Computed values

Within r²SCAN+rVV10 with HSE06 band edges, S vacancy in BiIn3S4 [Cc] (site 4a at 0.37 0.22 0.07) (remark: further charges may be stable) is found to have a trap level Et − Ev (2+/0) of 0.89 eV and a trap depth Ec − Et (2+/0) of 0.31 eV. As vacancy in CdSiAsP [Cc] was studied in DD-RSH-CAM, where its trap level Et − Ev (0/−) equals 0.76 eV and its trap depth Ec − Et (0/−) equals 1.08 eV. Within r²SCAN+rVV10 with HSE06 band edges, a Br vacancy (V_Br) in C₂₁H₁₄BrClN₂ [#2] (remark: further charges may be stable) is found to have a trap level Et − Ev (0/−) of 3.17 eV and a trap depth Ec − Et (0/−) of 0.84 eV. N on O's site in Rb2In2(Te4O10)(TeO3)2 [P-1] (site 2i at 0.23 0.57 0.73) was studied in r²SCAN with HSE06 band edges, where its trap level Et − Ev (3+/2+) equals 0.65 eV, its trap depth Ec − Et (3+/2+) equals 3.66 eV, its trap level Et − Ev (0/−) equals 1.39 eV and its trap depth Ec − Et (0/−) equals 2.91 eV. Sc-site Mg (Mg_Sc) in MgAgAs-type AuScSn was studied in r²SCAN with HSE06 band edges, where its trap level Et − Ev (0/−) equals 0.03 eV and its trap depth Ec − Et (0/−) equals 0.28 eV. A complex of F-site O and a native F interstitial (O_F–Fᵢ) in α-CaF₂ was studied in r²SCAN, where its trap level Et − Ev (0/−) equals 2.60 eV. Electrons trapped by the film itself in glassy O₆₂.₅Al₂₅Si₁₂.₅ (mean over sites) was studied in r²SCAN (remark: the same calculation in HSE06 failed its lab check; a learned potential made the glass), where its trap level Et − Ev (0/−) equals 4.79 eV, its trap level Et − Ev (−/2−) equals 4.09 eV and its trap level Et − Ev (0/2−) equals 4.44 eV. Within DD-RSH-CAM, an O vacancy (V_O) in Bi₂O₂S₃Sr₂ [#12] is found to have a trap level Et − Ev (2+/0) of 1.17 eV and a trap depth Ec − Et (2+/0) of 1.10 eV. Interstitial S in BiInS3 [P21/m] was studied in HSE (remark: further charges may be stable), where its trap level Et − Ev (2+/0) equals 0.90 eV, its trap depth Ec − Et (2+/0) equals 1.07 eV, its trap level Et − Ev (0/2−) equals 1.48 eV and its trap depth Ec − Et (0/2−) equals 0.49 eV. Within HSE, a complex of Hf-site Ta and a Hf vacancy (Ta_Hf–V_Hf) in ordered Hf₀.₅Zr₀.₅O₂ [#7] (an ordered alloy) (remark: Ta_Hf–v_Hf(-4) may not be converged) is found to have a trap level Et − Ev (3−/4−) of 5.28 eV and a trap depth Ec − Et (3−/4−) of 0.30 eV. Within r²SCAN with HSE06 band edges, a H interstitial (Hᵢ) in BaO₈P₂Si [#12] is found to have a trap level Et − Ev (+/−) of 4.45 eV and a trap depth Ec − Et (+/−) of 2.95 eV. Within HSE, Ga vacancy in Sr2GaTaO6 [I4/m] is found to have a trap level Et − Ev (+/3−) of 1.30 eV and a trap depth Ec − Et (+/3−) of 4.37 eV. Zn-site Mn (Mn_Zn) in ordered Cd₀.₇₅Zn₀.₂₅O [#31] was studied in HSE (remark: further charges may be stable), where its trap level Et − Ev (2+/+) equals 0.45 eV and its trap depth Ec − Et (2+/+) equals 0.85 eV. A complex of Hf-site Mg and Hf-site Mg (Mg_Hf–Mg_Hf) in monoclinic HfO₂ [#14] was studied in HSE (remark: Mg_Hf–Mg_Hf(-4) may not be converged), where its trap level Et − Ev (2−/4−) equals 2.01 eV and its trap depth Ec − Et (2−/4−) equals 3.68 eV. Interstitial Cu in BaCO3 [Pmmn] was studied in HSE (remark: further charges may be stable), where its trap level Et − Ev (2+/+) equals 1.09 eV, its trap depth Ec − Et (2+/+) equals 5.38 eV, its trap level Et − Ev (+/−) equals 4.56 eV and its trap depth Ec − Et (+/−) equals 1.92 eV. Within HSE, an O vacancy (V_O) in Li₂HPO₃·H₂O [#14] is found to have a trap level Et − Ev (2+/0) of 2.81 eV, a trap depth Ec − Et (2+/0) of 5.11 eV, a trap level Et − Ev (0/2−) of 5.98 eV and a trap depth Ec − Et (0/2−) of 1.93 eV.